{"formula": "SC16 GaAs", "xc": "DFT (r2SCAN)", "minimum anti-site pair energy [eV]": 2.07}